{"compound": "monoclinic NbTa2Ti2C5", "space_group": "#12", "method": "r2SCAN meta-GGA", "shear modulus [GPa]": 223, "Young's modulus [GPa]": 538}
{"compound": "pyrochlore Ca2Ta2O7(100) with a tetragonal WO3(001) overlayer", "method": "r2SCAN+rVV10", "shortest distance across [Å]": 2.01, "interface dipole [eV]": 0.799}
{"compound": "Sb4O2S2TeSe", "space_group": "Cm", "system": "-2% uniaxial strain along [010]", "method": "r2SCAN+D3(BJ)", "volume [Å³/atom]": 23.6}
{"compound": "trigonal ZnCu2Pt3", "space_group": "#164", "method": "r2SCAN meta-GGA", "unscreened plasma energy of free electrons [eV]": 5.40, "lowest plasmon [eV]": 18.65, "plasmonic quality −ε1/ε2 at 633 nm": 0.24, "sunlight absorbed by an opaque piece [%]": 37, "daylight through a 10 nm film [%]": 21, "width of hyperbolic range [eV]": 0.00}
{"compound": "cubic VAlSr2O6", "space_group": "#225", "method": "r2SCAN meta-GGA", "bulk modulus [GPa]": 191}
{"compound": "trigonal NiSrTeO6", "space_group": "#149", "method": "HSE06 hybrid DFT", "calculated band gap [eV]": 3.30}
{"compound": "tetragonal SnVZr", "space_group": "#129", "method": "r2SCAN + SOC", "orbital moments (spins along c, V) [μB]": -0.032, "orbital moments (spins along a, V) [μB]": -0.032}
{"compound": "rhombohedral Co2Ba2FrF9", "space_group": "#160", "method": "r2SCAN+U", "net moment [μB/atom]": 0.00}
{"compound": "orthorhombic Cr2F7", "space_group": "#74", "method": "r2SCAN+U", "vibrational free energy (50 K) [meV/atom]": 62, "vibrational free energy (100 K) [meV/atom]": 60, "vibrational free energy (200 K) [meV/atom]": 49, "vibrational free energy (298 K) [meV/atom]": 31, "vibrational free energy (600 K) [meV/atom]": -63, "vibrational free energy (1000 K) [meV/atom]": -242}
{"compound": "cubic Al12NbTi3", "space_group": "#229", "method": "N12-SX", "density of states within about 0.4 eV of the Fermi level [states/eV per atom]": 0.460}
{"compound": "triclinic GaSrSbO5", "space_group": "#2", "method": "r2SCAN meta-GGA", "volume [Å³/atom]": 13.3}
{"compound": "rock-salt AgF", "method": "r2SCAN-L", "TO phonon at Γ [cm⁻¹]": 184, "expt.": "zone-centre TO phonon = 5.1 THz (NaCl structure)"}
{"compound": "hexagonal NiMg", "space_group": "#194", "system": "(10-10) slab, 4.3 Å thin film", "method": "MACE-MPA-0 (machine-learned potential)", "surface energy [J/m2]": 1.34}
{"compound": "triclinic AlGa5P2Sb4", "space_group": "#1", "system": "neutral P on the Sb site (P(Sb)) (next to 4 Ga), 24-atom simulation cell", "method": "DFT (PBEsol)", "calculated widest gap near the Fermi level [eV]": 0.348, "calculated gap between filled and empty levels [eV]": 0.348}
{"compound": "BaCa2Pt2", "space_group": "I4/mmm", "method": "r2SCAN meta-GGA", "resistivity times mean free path along worst axis [×10⁻¹⁶ Ω m²]": 34.3}
{"compound": "Co3Te8", "space_group": "R-3", "method": "r2SCAN+rVV10", "largest atomic moment [μB]": 0.52, "magnetisation [T]": 0.04, "size of the spin polarisation at Fermi level [%]": 84, "lead of parallel spins over the best other order [meV per magnetic atom]": 5}